Calculated properties

The (001) face of monoclinic ScRhO₃ (#14) (terminated by a half layer of O over Sc, Sc, 2 O, 2 O, 4 Rh, 2 O, 2 O, Sc, Sc and 4 O, from the bulk band edges) was studied in DFT-HSE06, where its surface ionization energy equals 5.81 eV.

Within DFT-HSE06, the (110) face of orthorhombic Fr₂Se₃ (#36) (13.0 Å thick film) is found to have a surface ionization energy of 4.21 eV.

Within r2SCAN+U, the (221) face of monoclinic Sc₂CrF₈ (#12) (terminated by F (out of CrF₂) over 2 F, Sc (out of ScF) and ScF, from the bulk band edges) is found to have a surface ionization energy of 5.37 eV.

Within r2SCAN+rVV10, the (120) face of tetragonal Cd₅TeSe₄ (#82) is found to have a surface ionization energy of 5.84 eV.

Within DFT-r2SCAN, the (011̄2) face of rhombohedral CaHf(BO₃)₂ (#148) is found to have a surface ionization energy of 7.80 eV.

Within r2SCAN+rVV10, the (20-1) surface of CsAg3Se2 (C2/m) (ending in Ag over AgSe, from the bulk band edges) is found to have a surface ionization energy of 4.35 eV.

Within DFT-r2SCAN, the (100) face of orthorhombic La₅CuTi₂O₇S₅ (#62) (terminated by S over O, from the bulk band edges) is found to have a surface ionization energy of 4.76 eV.

The (110) surface of Cu2InGaSe4 (I-4) (ending in Se over CuGa, from the bulk band edges) was studied in DFT-r2SCAN, where its surface ionization energy equals 5.09 eV.

Within TM, Pt-site Bi (next to 3 Se and 3 Te) in a sheet of Pt₃Se₄Te₂ (1-in-9 replacement) (remark: doubtful) is found to have an ionization energy of 4.85 eV.

Within DFT-HSE06, the (101̄1) face of takedaite (Ca₃(BO₃)₂) (terminated by O over CaBO, from the bulk band edges) is found to have a surface ionization energy of 4.79 eV.

Within DFT-HSE06, the (100) face of triclinic MgGe₂O₅ (#2) (terminated by O over Mg, from the bulk band edges) is found to have a surface ionization energy of 8.83 eV.

Within r2SCAN+rVV10, the (001) face of triclinic SnSO₄ (#2) (terminated by O over Sn, from the bulk band edges) is found to have a surface ionization energy of 5.81 eV.

Within DFT-r2SCAN, the (210) surface of CaTi2SnO6 (Pmn21) is found to have a surface ionization energy of 5.90 eV.

The (010) face of triclinic Fe₁₁O₁₂ (#2) (terminated by Fe₄O₃ over O, from the bulk band edges) was studied in r2SCAN+U, where its surface ionization energy equals 3.67 eV.

Within DFT-HSE06, the (111) surface of La3InTe6 (Cmc21) (ending in Te over In, from the bulk band edges) is found to have a surface ionization energy of 5.26 eV.

The (001) face of tetragonal GeF₄ (#139) was studied in r2SCAN+rVV10, where its surface ionization energy equals 11.01 eV.

Within r2SCAN-L, a two-dimensional crystal of InGaSSe₂ (remark: doubtful) is found to have an ionization energy of 4.79 eV.

Within DFT-HSE06, the (210) face of tetragonal Cd₄BeTe₅ (#82) (terminated by Te over Cd₄BeTe₃, from the bulk band edges) is found to have a surface ionization energy of 5.73 eV.

Within DFT-HSE06, the (0001) face of rhombohedral TbH₂Br (#166) (terminated by Br over Tb, from the bulk band edges) (remark: 4f levels left out) is found to have a surface ionization energy of 5.60 eV.

The (100) surface of Cs2Sn2Se3 (P213) was studied in DFT-r2SCAN, where its surface ionization energy equals 3.85 eV.

The (11-20) surface of Cd3Zn2Se2Te3 (R3m) (4.4 Å film) was studied in DFT-PBEsol, where its surface ionization energy equals 5.51 eV.

Within DFT-HSE06, the (001) face of tetragonal PbZr₃O₈ (#121) (terminated by 2 O over 2 Zr, from the bulk band edges) is found to have a surface ionization energy of 8.74 eV.

Within vdW-DF3-opt2, a two-dimensional crystal of trigonal TiSnPtSe₆ (#149) (4-layer) is found to have a surface ionization energy of 5.89 eV.

Within DFT-HSE06, the (011) surface of C5H6O6U (P21/c) (ending in O over half a plane of O and H, from the bulk band edges) is found to have a surface ionization energy of 8.79 eV.